SrAu3Al3 in P21/m / DFT (r2SCAN) / field gradient Vzz (Sr) -2.30 ×10²¹ V/m² / field gradient's asymmetry (Sr) 0.41 / quadrupole coupling size (Sr) 17.0 MHz / highest NQR line (Sr) 2.79 MHz
FeCoGe4 in Cmmm / DFT (r2SCAN) / site moments (Fe) 0.82 μB / site moments (Co) 0.55 μB
AgInSe2 (silver indium diselenide) in R-3m, #166 / r2SCAN with spin–orbit coupling (remark: The undoped crystal's own electrons and holes change the coefficient by 10 μV/K or more up to 10²¹ per cm³ at 300 K, up to 10²¹ at 600 K and up to 10²¹ at 900 K, and the second set's often at heavier doping and lower temperature too. Those values hang on the overlap, and on giving electrons and holes the same relaxation time. r2SCAN can close a real gap. HSE06 gives these bands a gap of 0.15 eV) / undoped conductivity over relaxation time (300 K) 29 ×10¹⁸ per Ω m s / undoped conductivity over relaxation time (600 K) 42 ×10¹⁸ per Ω m s / undoped conductivity over relaxation time (900 K) 58 ×10¹⁸ per Ω m s
W6MoCr in Cmmm / DFT (r2SCAN) / site moments (Mo) 0.07 μB / site moments (Cr) 0.45 μB
NbVCl6 in I4/mmm / hybrid DFT (HSE06) (remark: not the ground state) / net magnetic moment 0.00 μB/atom
In3Al3B2N8 in Cmm2, #35, Sn_In (site 2 of 2), on 1 of 6 sublattice sites / r2SCANh (remark: doubtful: a hybrid seldom loses a moment, so this one has probably kept a false state from its start) / calculated widest gap near the Fermi level 1.128 eV / calculated gap between filled and empty levels 0.000 eV / net spin moment of the cell 0.000 μB / largest spin moment on one atom 0.000 μB
α-aluminum oxide in R-3c, #167, Ti_Al–Zn_Al center / PBE0 / transition level above valence band (+2/+1) 0.51 eV / transition level above valence band (+1/0) 0.89 eV / transition level above valence band (0/-1) 5.00 eV / transition level above valence band (-1/-2) 7.22 eV
amorphous Ge30As39Te31 / r2SCAN with HSE06's shift (remark: a learned potential made the glass) / refractive index at 1550 nm 4.464
L12 NbCo3 in Pm-3m, #221 / DFT (r2SCAN) / field gradient Vzz (Nb) 0.00 ×10²¹ V/m² / field gradient Vzz (Co) -1.96 ×10²¹ V/m² / field gradient's asymmetry (Co) 0.00 / quadrupole coupling size (Co) 20.0 MHz / highest NQR line (Co) 4.28 MHz
KNaLaTaO5 in P4/nmm, #129 / r2SCAN+rVV10 / formation energy -3.04 eV/atom
amorphous Al25Hf12.5O62.5 (at.%), Va_O / hybrid DFT (HSE06) (remark: this method failed its lab check; a learned potential made the glass) / standard deviation over sites of the transition level above valence band (+2/+1) 0.51 eV / standard deviation over sites of the transition level above valence band (+1/0) 0.37 eV / standard deviation over sites of the transition level above valence band (0/-1) 0.31 eV / standard deviation over sites of the transition level above valence band (-1/-2) 0.34 eV / standard deviation over sites of the transition level above valence band (+2/0) 0.36 eV / standard deviation over sites of the transition level above valence band (0/-2) 0.24 eV
W2C (tungsten semicarbide) in R-3m, #166 / DFT (r2SCAN) / resistivity times mean free path, ρλ (in the basal plane) 7.769 10⁻¹⁶ Ω m² / resistivity times mean free path, ρλ (along c) 10.62 10⁻¹⁶ Ω m²
IrIn4S2 in C2/m, #12 / r2SCAN+rVV10 / calculated band gap with spin-orbit coupling 0.00 eV
MgIrGa4 in C2/m, #12 / DFT (r2SCAN) / mean Bader basin volume (Mg) 6.0 Å³ / mean Bader basin volume (Ir) 23.9 Å³ / mean Bader basin volume (Ga) 18.0 Å³
KSrPO4 (potassium strontium phosphate) in Pnma, #62, (210)-oriented surface, O-terminated, with O beneath, from the bulk band edges / hybrid DFT (HSE06) / surface ionization energy 7.20 eV
CrAsS3 in Pnma / r2SCAN+rVV10 / net magnetic moment 0.00 μB/atom